Calculated properties

Task: estimate the PBEsol+U result for AlIrBi2O6 (space group P4/mmm).
Answer: cell volume (10 atoms) 115.4 Å³ and volume per atom 11.54 Å³

Q: What does DFT (r2SCAN) give for Ca5Au4Zn (space group P4/mmm)?
A: The cell volume is 236.1 Å³ and the number of formula units Z is 1.